Simulation summary

We ran r²SCAN on C15 TiCo2 in Fd-3m (at 300 K) and found that its force from third-order IFCs as % of that from second-order IFCs at classical thermal displacements is 13, its percentage contribution of four-phonon processes to the scattering of heat-carrying phonons is 8 and its coherence contribution to lattice thermal conductivity in percent is 3.

When ScInN2 in R-3m is calculated with r²SCAN, the atomic volume is 12.0 A^3/atom.

We ran DFT-LDA on Ca2Au2Ag2Si3Ge in C2 and found that its density of states within about 0.4 eV of the Fermi energy is 0.290 states/eV per atom.

We ran r2SCAN+rVV10 on CaZn2BiSb in P3m1 and found that its shear modulus G is 13.8 GPa, its E is 37.8 GPa, its Poisson ratio is 0.37, its crystallographic density D_x is 6.41 g/cm3, its hydrostatic bulk modulus is 48.3 GPa and its A_U is 7.0.

When S on Cd's site in Cd4SeS3 in R3m (site 3a at 0 0 0.5, in the growth that favours it most) is calculated with r2SCAN+rVV10 with HSE06 band edges (remark: further charges may be stable), the formation energy in the +2 charge state with the Fermi level at the valence band maximum is 2.05 eV, the formation energy in the +1 charge state with the Fermi level at the valence band maximum is 1.88 eV, the formation energy in the 0 charge state with the Fermi level at the valence band maximum is 2.27 eV, the formation energy in the -1 charge state with the Fermi level at the valence band maximum is 3.63 eV and the formation energy in the -2 charge state with the Fermi level at the valence band maximum is 5.28 eV.

When USbTe in P4/nmm is calculated with r2SCAN+rVV10 (remark: metallic, and in good metals electrons carry most of the heat), the B/G ratio is 1.61, the P-wave velocity V_P is 3.60 km s⁻¹, the speed of sound (transverse waves) is 2.10 km s⁻¹, the average sound velocity is 2.32 km s⁻¹, the Debye temperature is 226 K and the minimum phonon thermal conductivity is 0.46 W m⁻¹ K⁻¹.

When Rb2PdPtO4 in Amm2 (-1.2% biaxial strain in the (100) plane) is calculated with GGA-PBEsol, the atomic volume is 20.9 A^3/atom.

We ran GGA-PBEsol on LaAg2GeSi in I4mm (+2.4% biaxial strain in the (001) plane) and found that its calculated electronic band gap is 0.00 eV.

We ran r²SCAN on SrCaSn2 in Pmc2_1 and found that its DOS at the Fermi level is 0.38 per eV per atom.

We ran r²SCAN on Y4TaN5 in I4 and found that its principal component of the electric field gradient at the yttrium site is -3.68 ×10²¹ V/m², its EFG asymmetry (Y) is 0.87, its principal component of the electric field gradient at the tantalum site is 33.1 ×10²¹ V/m², its EFG asymmetry (Ta) is 0.00, its magnitude of e²qQ/h at the Ta site is 2540 MHz and its highest nuclear quadrupole resonance frequency of tantalum is 544 MHz.

When a (11-23)-oriented surface of Sc3IrO6 in R-3 is calculated with r²SCAN (remark: may be polar), the surface energy is 1.59 J/m^2.

We ran PET-MAD-S 1.6 (machine-learned potential) on CaMgRh2N2 in Fmmm and found that its atomic volume is 14.3 A^3/atom.